DFT results

## CaCdZn2S4 [Amm2], +0.75% uniaxial strain along [100]
r2SCAN meta-GGA results
remark: without LO-TO splitting
highest Γ-point phonon frequency: 320 cm^-1

## La8IrSe4S3 [R-3m]
r2SCAN+rVV10 results
⟨ε2^inter⟩ (800–2500 nm): 25

## CaGe2O5 [P-1], Hf-for-Ca substitution, 1 of 4 replaced
rev-vdW-DF2 results
remark: doubtful: it includes the strain energy of another functional's geometry
substitutional energy: 1.0 eV

## BiTiSbO6 [P312]
r2SCAN meta-GGA results
remark: without LO-TO splitting
highest Γ-point phonon frequency: 666 cm^-1

## Ca5MgNi4 [C2/m]
r2SCAN meta-GGA results
avg. Bader vol. (Ca): 22.5 Å^3
avg. Bader vol. (Mg): 9.3 Å^3
avg. Bader vol. (Ni): 32.3 Å^3

## Y3Mg3Co [Fd-3m]
r2SCAN meta-GGA results
net magnetization: 0.0 μB/atom

## Ni3C2 [P4/mbm], under 6 GPa
mBEEF results
volume: 9 Å³/atom

## GaAlTeSe2 [Cc]
r2SCAN+rVV10 results
net magnetization: 0.0 μB/atom

## Ti5Co4Al [P4/mmm]
r2SCAN meta-GGA results
remark: doubtful: it relaxed to a cell whose proportions differ from the given one's by over 8%
C13: 112.5 GPa
C33: 218.1 GPa
C44: 94.38 GPa
maximum local spin moment: 1.484 μ_B
VRH Poisson's ratio: 0.271
longitudinal wave velocity of the polycrystalline aggregate: 6.539 km s⁻¹

## CrB-type calcium monosilicide [Cmcm]
GGA-PBEsol results
ρ: 2.46 g cm⁻³
density of states at the Fermi level: 0.48 per eV per atom
measured: density 2.39 g/cm³

## CsKPbF6 [P3m1]
DD-RSH-CAM results
computed band gap: 9.1 eV

## Cr2S3 (dichromium trisulfide) [R-3c]
r2SCAN meta-GGA results
net magnetization: 1.2 μB/atom